formula & space group & system & functional & remark & result \\
\hline
HfIrPdIn & F-43m & - & LDA & - & DOS near E$_F$ (about ±0.2 eV) 0.585 states/eV per atom; mean Fermi velocity ⟨v$_F$⟩ 4.749 10⁵ m/s \\
Au$_2$PdTi & #59 & - & LDA & - & DOS near E$_F$ (about ±0.2 eV) 0.633 states/eV per atom \\
NbO & P4/nmm & - & HSE06 & - & DOS near E$_F$ (about ±0.2 eV) 0.501 states/eV per atom; mean Fermi velocity ⟨v$_F$⟩ 5.122 10⁵ m/s \\
MoZr$_3$C$_4$ & #139 & using the Ti$_3$MoC$_4$ cell parameters & r2SCAN & - & DOS near E$_F$ (about ±0.2 eV) 0.291 states/eV per atom \\
Al$_3$NiCo$_2$ & #12 & - & rVV10 & - & DOS near E$_F$ (about ±0.2 eV) 0.461 states/eV per atom \\
Sc$_3$GeN (101) & #127 & 5.3 Å thin film & r2SCAN & - & DOS near E$_F$ (about ±0.2 eV) 0.873 states/eV per atom \\
CuSnGe & #216 & - & AM05 & doubtful & DOS near E$_F$ (about ±0.2 eV) 0.485 states/eV per atom; mean Fermi velocity ⟨v$_F$⟩ 10.04 10⁵ m/s \\
ZnNi$_2$Y$_2$ & #71 & shear strain of +2.25% between the [100] and [010] directions & LDA & - & DOS near E$_F$ (about ±0.2 eV) 0.662 states/eV per atom; energy relative to the unstrained structure 1.476 meV atom⁻¹; shear stress 1.240 GPa \\
LiMoOsAl & F-43m & -1.2% biaxial strain in the (001) plane & r2SCAN & - & DOS near E$_F$ (about ±0.2 eV) 0.099 states/eV per atom; energy relative to the unstrained structure 3.392 meV atom⁻¹; mean in-plane stress σ$_∥$ (positive = tensile) -3.288 GPa \\
Sn$_2$ZnBa (001) & #63 & 9.5 Å thin film & HSE12s & - & DOS near E$_F$ (about ±0.2 eV) 0.401 states/eV per atom \\
In$_4$Al$_2$Ba$_3$ & #12 & at a pressure of 3 GPa & HISS & - & DOS near E$_F$ (about ±0.2 eV) 0.350 states/eV per atom \\
V$_4$WNb & #216 & - & r2SCAN & - & DOS near E$_F$ (about ±0.2 eV) 0.412 states/eV per atom \\